Task: estimate the PBEsol result for HfMo5CN5 [P3m1].
Answer: volume of the unit cell (12 atoms) 121.8 Å³ and volume per atom 10.15 Å³

Task: estimate the PBEsol result for In6MoO12 [R-3].
Answer: volume of the conventional unit cell (hexagonal axes) 696.1 Å³, number of formula units Z 3 and volume per atom 12.21 Å³